DFT results

DFT-r2SCAN gives CaCeReH6 [F-43m] (remark: the magnetic order is undecided) a magnetic moment of 1.00 μB/formula unit.
PBE+U predicts that SrNi2Ge2O8 [P-3c1] has a magnetic moment of 0.00 μB/formula unit.
r2SCAN+rVV10 predicts that FeTa3N6 [R-3] (remark: the magnetic order is undecided) has a magnetic moment of 3.0 μB/formula unit.
DFT-r2SCAN gives Fe4Al3 [I4/mmm] a magnetic moment of 0.00 μB/formula unit.